At the r2SCAN level, Ti3MoRh2 (space group P4/mmm) shows an Im ε_inter at ħω = 3 eV of 19 and an Im ε_inter at ħω = 5 eV of 13.
At the r2SCAN level, orthorhombic Cu₂La₂Si (space group No. 65) shows an Im ε_inter at ħω = 0.5 eV of 57, an Im ε_inter at ħω = 0.75 eV of 43, an Im ε_inter at ħω = 1 eV of 36, an Im ε_inter at ħω = 1.25 eV of 33, an Im ε_inter at ħω = 1.5 eV of 23 and an Im ε_inter at ħω = 2 eV of 17.